Computed values

DFT (r2SCAN) gives KGeOsO₅ in #15 a maximum local magnetic moment of 1.35 Bohr magnetons and a net magnetization of 0.33 T.
hybrid DFT (HSE06) predicts that K₃BiBr₆ in #14 has a calculated band gap of 4.44 eV.
PBE+D3(BJ) gives a 2D sheet of MoSSe in #6 (thickness 1 layer) an energy of cleavage of 0.57 J m-2.
DFT (r2SCAN) gives 2H-SiC an incompressibility of 228 GPa. In the lab, SiC (cubic, F-43m) shows a bulk modulus of 225 GPa.
DFT (r2SCAN) gives InS in Pnnm a magnetic moment of 0.00 μB/atom.
DFT (PBEsol) predicts that chalcopyrite NaPN₂ in #122 (+3% isotropic strain within the (001) plane) has an ε_⊥ (normal to the (001) plane) of -3.433 %.
hybrid DFT (HSE06) predicts that CsC in #62 has a calculated minimum direct energy gap of 4.29 eV.
DFT (r2SCAN) predicts that RbBi₂F₇ in #12 has a magnetic moment of 0.00 μB/atom.
a learned potential, quasi-harmonic to first order, on a structure that the potential relaxed and DFT didn't gives C40 NbGe₂ a MLIP-predicted CLTE at T = 300 K, averaged over the three axes of 9.5 ×10⁻⁶ K⁻¹, an average coefficient of linear thermal expansion between 300 and 1000 K from a machine-learned interatomic potential of 10.0 ×10⁻⁶ K⁻¹, a MLIP-predicted mode-averaged Gruneisen parameter at T = 300 K of 1.78, a (∂P/∂T)_V at 300 K from a machine-learned interatomic potential of 4.31 MPa/K, a linear thermal expansion coefficient along the a axis at 300 K from a machine-learning potential of 9.5 ×10⁻⁶ K⁻¹ and a b-axis CTE at 300 K (ML potential) of 9.5 ×10⁻⁶ K⁻¹.
DFT (PBEsol) gives WGeSi in P4/nmm an electrical resistivity at 300 K of 16.3 uOhm cm.
hybrid DFT (HSE06) gives Li₃NbSe₄ in #215 a calculated minimum direct energy gap of 3.41 eV.
r²SCAN+rVV10 predicts that BiBO₃ in #5 has a formation energy per atom of -2.02 eV atom⁻¹.
r²SCAN+rVV10 gives CuZnSn₃P₅ in #5 a calculated band gap of 0.43 eV.
HSE06+D3(BJ) gives SiGeO₄ in #119 (remark: doubtful: it includes the strain energy of another functional's geometry) a mixing enthalpy with respect to Fd-3m SiO₂ and Fd-3m GeO₂ of 5.510 meV per atom.
DFT (r2SCAN) predicts that Li₂CuSiP in #25 has an atomic volume of 17.5 Å³ per atom.
DFT (r2SCAN) gives Cr3GeC in Cmcm (wavelength: 532, thickness: 10) a minimum plasma frequency over polarization directions of 1.11 eV, a second-largest principal plasma energy ħω_p as a fraction of the largest of 0.84, a reflectance R at λ = 532 nm of 51 %, a −ε′/ε″ (532 nm) of 0.00, a L* value of 77 and an a* of -1.